Simulation summary

HSEsol gives InGa<sub>5</sub>P<sub>6</sub> (#115) a calculated lowest direct bandgap of 2.091 eV.

BEEF-vdW predicts that AlBN<sub>2</sub> (#31) (under biaxial strain of -1.5% in the (001) plane) has a calculated lowest direct bandgap of 4.957 eV.

DFT-HSE06 predicts that ZnGeAsSb (#9) has a calculated lowest direct bandgap of 0.646 eV and a hole effective mass m<sub>h</sub>* harmonically averaged over directions of 0.085 m0.

M05-2X predicts that Mg5CdTe6 (P31m) has a calculated lowest direct bandgap of 5.173 eV.

GW (G₀W₀@PBEsol) gives CaMgHf2O6 (Imm2, #44) a calculated lowest direct bandgap of 5.563 eV.

DFT-PBEsol predicts that MgCN<sub>2</sub> (#194) (uniaxial strain ε = -3.6% along [1-100]) has a calculated lowest direct bandgap of 3.743 eV.

r²SCAN+D3(BJ) gives C<sub>7</sub>H<sub>4</sub>Br<sub>2</sub>O (#11) (under biaxial strain of +1.5% in the (010) plane) a calculated lowest direct bandgap of 2.367 eV.

SCAN predicts that AlPS2Se2 (C2) has a calculated lowest direct bandgap of 2.168 eV.